DFT results

We ran SevenNet-0 (machine-learned potential) on cubic Mn3Ga in Fm-3m (remark: not the ground state) and found that its volume of the unit cell (16 atoms) is 195.0 Å³. We ran GFN1-xTB (tight binding) on α-elemental tin in Fd-3m, cubic and found that its volume of the conventional unit cell (8 atoms) is 275.5 Å³. When Cu2CoGeO5 in C2/m, monoclinic is calculated with DFT-PBEsol (remark: doubtful), the volume of the unit cell (36 atoms) is 415.9 Å³. We ran DFT-r2SCAN on Hf8Pd11 in C2/m, monoclinic and found that its unit cell volume (Z = 2) is 686.3 Å³ and its volume per atom is 18.06 Å³. We ran DFT-r2SCAN on GaAl2Sb3 in P3m1, trigonal and found that its unit-cell volume is 351.9 Å³, its number of formula units Z is 2 and its volume per atom is 29.32 Å³. When BeCdGe2Bi4 in I-4, tetragonal is calculated with DFT-PBEsol, the cell volume V is 493.2 Å³ and the number of atoms in the cell is 16. We ran PET-OMat-S (machine-learned potential) on Ag2In2IClBr2 in P4mm, tetragonal and found that its cell volume is 301.8 Å³, its number of formula units Z is 1 and its volume per atom is 37.73 Å³. We ran DFT-r2SCAN on Cu2AlBSe4 in Ama2, orthorhombic and found that its cell volume is 618.7 Å³ and its number of formula units Z is 4. When In2Pb4Sn in P-1, triclinic is calculated with r2SCAN+rVV10, the unit cell volume (7 atoms) is 201.2 Å³. When LiMgPO4 in Pnma is calculated with r2SCAN+D3, the cell volume (28 atoms) is 274.4 Å³ and the volume per atom is 9.800 Å³. We ran DFT-r2SCAN on V4GaC3 in P6_3/mmc, hexagonal and found that its volume of the unit cell (Z = 2) is 165.3 Å³. When CdIn2S4 in I4/m is calculated with PET-OMat-S (machine-learned potential), the volume of the unit cell is 391.6 Å³ and the number of formula units Z is 2. We ran PET-MAD-S 1.6 (machine-learned potential) on ordered Ba0.5Sr0.5TiO3 in Pmm2, orthorhombic and found that its volume of the unit cell (10 atoms) is 124.7 Å³ and its volume per atom is 12.47 Å³. We ran DFT-r2SCAN on TaSi3C2Ge2 in P3m1, trigonal and found that its volume of the conventional unit cell (Z = 1) is 120.4 Å³. We ran DFT-HSE06 on InP8N14 in Imm2, orthorhombic and found that its unit cell volume (92 atoms) is 1183 Å³. When calcium molybdenum oxide in I4_1/amd, tetragonal is calculated with DFT-HSE06, the cell volume V (Z = 4) is 359.8 Å³ and the volume per atom is 14.99 Å³. When CoNiB2 in Amm2, orthorhombic is calculated with PET-OMat-S (machine-learned potential), the unit cell volume is 63.30 Å³ and the number of formula units Z is 2. When Gd3Sc2Al3O12 in Ia-3d, cubic is calculated with r2SCAN+rVV10, the volume of the unit cell (160 atoms) is 1904 Å³ and the volume per atom is 11.90 Å³. When KZrSe2F in P2_1/m, monoclinic is calculated with DFT-HSE06, the unit cell volume (Z = 2) is 258.9 Å³. We ran PET-MAD-S 1.6 (machine-learned potential) on Pb3Mg2Se2Te3 in Imm2, orthorhombic and found that its conventional cell volume (Z = 2) is 590.7 Å³. We ran DFT-PBEsol on MgAgZnPb in F-43m, cubic and found that its unit-cell volume (16 atoms) is 327.5 Å³. When selenium(IV) oxide in Pbcm, orthorhombic is calculated with DFT-r2SCAN, the cell volume V (Z = 4) is 177.6 Å³. When AuCuAl2O4 in P-6m2, hexagonal is calculated with DFT-r2SCAN, the unit cell volume is 84.22 Å³ and the number of formula units Z is 1. When TaFe4Al3 in P4/mmm is calculated with PET-OMat-S (machine-learned potential), the unit-cell volume is 100.1 Å³ and the number of formula units Z is 1. When Cs6K3AlBi4 in P6_3/mmc, hexagonal is calculated with r2SCAN+rVV10, the unit-cell volume (28 atoms) is 1246 Å³ and the volume per atom is 44.51 Å³. We ran WC on CuAl5 in P2/m, monoclinic and found that its conventional cell volume is 91.79 Å³ and its number of formula units Z is 1. We ran DFT-HSE06 on Fe2Pt3Co2 in C2/m, monoclinic (remark: doubtful: the cell isn't fully relaxed) and found that its volume of the conventional unit cell is 195.9 Å³ and its number of atoms in the cell is 14. We ran vdW-DF2 on Al2S3 in I41md and found that its volume of the conventional unit cell (20 atoms) is 506.6 Å³. We ran SevenNet-0 (machine-learned potential) on Rb2CuNiF6 in Fm-3m and found that its cell volume is 568.3 Å³ and its number of atoms in the cell is 40. We ran PET-OMAD-S (machine-learned potential) on trisilver arsenide in Pm-3m, cubic and found that its unit cell volume is 117.8 Å³, its number of formula units Z is 1 and its volume per atom is 29.45 Å³. We ran DFT-PBE on rock-salt GeSe in Fm-3m and found that its unit-cell volume (Z = 4) is 180.7 Å³ and its volume per atom is 22.58 Å³. We ran DFT-PBEsol on BeMgSn2As4 in I-42m, tetragonal and found that its unit cell volume is 391.3 Å³, its number of atoms in the cell is 16 and its volume per atom is 24.46 Å³.